Calculated properties

Fe9O10 (iron oxide) [No. 2] | r2SCAN+U | vibrational entropy (50 K) 17 J/(mol K) | vibrational entropy (100 K) 84 J/(mol K) | vibrational entropy (200 K) 251 J/(mol K) | vibrational entropy (298 K) 395 J/(mol K) | vibrational entropy (600 K) 692 J/(mol K) | vibrational entropy (1000 K) 927 J/(mol K)
Ca3Mg2Ga [Cmmm] | DFT-r2SCAN | energy above hull 49 meV/atom | cohesive energy 2.30 eV/atom | states at Fermi level 0.61 per eV per atom | unenhanced Sommerfeld coefficient 8.64 mJ/(mol K²) | density 2.32 g/cm³
Ba2H3I [No. 164], element: H | r2SCAN, harmonic | ratio of the lowest phonon gap's upper edge to its lower (1 if there is no gap) by r2SCAN 3.34 | zero-point energy by r2SCAN 74.0 meV per atom | vibrational entropy at 298 K by r2SCAN 167.4 J/(mol K) | mean frequency of H's phonons by r2SCAN 719 cm⁻¹ | mean force constant of H by r2SCAN 32 N/m | root-mean-square displacement of H along one axis at 0 K by r2SCAN 0.1596 Å
CaAgZnSi2 (calcium silver zinc silicide) [No. 119] | DFT-r2SCAN | energy above hull 0.0 meV/atom | cohesive energy 3.49 eV/atom | states at Fermi level 0.18 per eV per atom | unenhanced Sommerfeld coefficient 2.10 mJ/(mol K²) | density 4.86 g/cm³
oxonium nitrate ((H3O)NO3) [No. 33] | r2SCAN+rVV10 | vibrational entropy (50 K) 11.2 J/(mol K) | vibrational entropy (100 K) 35.2 J/(mol K) | vibrational entropy (200 K) 75.2 J/(mol K) | vibrational entropy (298 K) 106.4 J/(mol K) | vibrational entropy (600 K) 184.0 J/(mol K) | vibrational entropy (1000 K) 260.0 J/(mol K)
Zr3IrAl3Si2 (zirconium iridium aluminum silicide) [No. 189] | DFT-r2SCAN | energy above hull 79 meV/atom | cohesive energy 5.77 eV/atom | states at Fermi level 0.55 per eV per atom | unenhanced Sommerfeld coefficient 11.70 mJ/(mol K²) | density 6.58 g/cm³ | formation energy with spin-orbit coupling -0.848 eV/atom
CsFeF3 [C2/c] | r2SCAN+U | isochoric heat capacity (50 K) 32.0 J/(mol K) | isochoric heat capacity (100 K) 69.5 J/(mol K) | isochoric heat capacity (200 K) 102.5 J/(mol K) | isochoric heat capacity (298 K) 113.5 J/(mol K) | isochoric heat capacity (600 K) 121.5 J/(mol K) | isochoric heat capacity (1000 K) 123.5 J/(mol K)
Cu-Ni-Zn compound CuNi5Zn2 [No. 139] | PBEsol+DMFT | electronic heat capacity coefficient γ 42.808 mJ/(mol K²)